First-principles data

At the r²SCAN level, hexagonal La3CoWO6S3 (#176) shows a bulk modulus of 115 GPa.

At the r²SCAN level, rhombohedral GdCo (#166) shows a bulk modulus of 54 GPa.

At the r²SCAN+U level, Na2FeU2(C2O4)6·4H2O (P-1) shows a bulk modulus of 42 GPa.

At the RPBE level, orthorhombic CaZn2 (#74) shows a bulk modulus of 38 GPa.